(010) PtCu2Al surface (space group C2/m, no. 12), 6.9 Å film; r2SCAN; surface energy: 1.97 J/m2
LaB3O6 (space group C2/c, no. 15), Cl_O defect, site 8f at 0.2 0.42 0.5, in the growth that favours it most; r²SCAN with HSE06 band edges; ΔEf(q = +1) with the Fermi energy at the VBM: -1.62 eV; ΔEf(q = 0) with the Fermi energy at the VBM: 3.91 eV; ΔEf(q = -1) with the Fermi energy at the VBM: 8.18 eV
Ba2HOBr (space group Cmme, no. 67); r²SCAN+rVV10 shifted to the HSE06 gap; refractive index na at 589 nm: 1.93; RI at 589 nm (along b): 1.89; refractive index along the c axis at 589 nm: 1.91
NaPb2OsO6 (space group P21/c, no. 14); r2SCAN; μ0M: 0.085 T; P(EF): 97 %
Mo(Se1−xTex)2 (x = 0.1365) (space group R3m, no. 160), randomly substituted solid solution; r²SCAN+rVV10; alloy formation energy relative to the end members: 7.7 meV/atom; interaction parameter of mixing Ω_mix: 0.098 eV per shared site; ρ: 6.89 g/cm3; (V − V_Vegard)/V_Vegard: 0.8 %
BaCu2SiS4 (space group I222, no. 23); r2SCAN; electron density-of-states effective mass: 0.47 m₀; effective DOS Nc (T = 300 K): 8.2e+18 per cm³; E_CB2 − E_CB1: 1.07 eV; mh*: 0.65 m₀; mdh*: 0.66 m₀; effective density of states in the valence band at 300 K: 1.3e+19 per cm³
Bi3SbTe2 (space group C2/c, no. 15); HSE06 (remark: doubtful: it includes the strain energy of another functional's geometry); ΔEf: -0.02 eV/atom
SrNi3O4 (space group Cmmm), on the lattice of SrCu3O4; PBEsol+DMFT; largest long-lived d-shell local moment in the paramagnetic state: 1.868 μB; largest equal-time local magnetic moment of any d shell: 1.919 μB
CaCu5-type SrPt5, -1.2% biaxial strain in the (10-10) plane; HSE06; frequency of the lowest Γ-point optical mode (negative values denote imaginary frequencies): 66.25 cm^-1
high-temperature clinoenstatite (MgSiO3); r²SCAN with spin–orbit coupling; spin splitting of the valence band: 0.00 meV; coefficient α of the SOC-induced valence-band spin splitting: 0.00 eV Å; spin-orbit-induced spin splitting in the conduction band: 0.00 meV; SOC-induced spin-splitting parameter α (conduction band): 0.00 eV Å
Ba5In4 (space group C2/m, no. 12); r2SCAN; unscreened intraband plasma energy: 2.01 eV; minimum principal-axis bare plasma energy ħω_p,min: 1.79 eV; lowest volume plasmon energy Ep: 8.64 eV; quasi-static Q_LSPR (−ε1/ε2) at 633 nm: 0.04; percentage of solar radiation absorbed by an opaque slab: 49 %; visible light transmittance of a 10 nm film: 34 %
Sr(VO)2(PO4)2 (space group Fdd2, no. 43), bands: r2scan; constrained RPA (on r²SCAN's bands without spin); constrained-RPA on-site interaction U for the frontier d manifold: 3.4 eV; U/W for the frontier d manifold in the constrained random-phase approximation: 9.72; energy cost of moving an electron between two ions divided by the hopping broadening of its orbitals: 12.24
GaSb(100)/InAs(100) heterojunction, lattice match 3; r²SCAN+rVV10 (remark: this method missed its lab check); CBO (GaSb relative to InAs): 0.87 eV [observed: the interface of GaSb with InAs: conduction band offset 0.92 eV (in size)]
AgRuH2Cl8 (space group P-1, no. 2); r²SCAN+rVV10; electron density-of-states effective mass: 3.6 m₀; effective DOS Nc (T = 300 K): 1.7e+20 per cm³; energy offset of the next same-spin conduction band: 0.16 eV; mh*: 3.0 m₀; mdh*: 9.1 m₀; effective density of states in the valence band at 300 K: 6.9e+20 per cm³
V2MoO7 (space group P21/c, no. 14); r²SCAN+U+rVV10; average volume per atom: 10.5 A^3/atom
Fe5CoTe6 (space group R-3, no. 148); HSE06; theoretical band gap: 0.00 eV